We ran r2SCAN meta-GGA on Mg8AuSn2 [No. 71] and found that its resistivity times mean free path along worst axis is 27.0 ×10⁻¹⁶ Ω m².

We ran r2SCAN with HSE06 band edges on crystalline NbZr on ZrO2, with 4.5 O/nm² at the interface (remark: a learned potential made the glass; doubtful) and found that its hole barrier is 4.314 eV.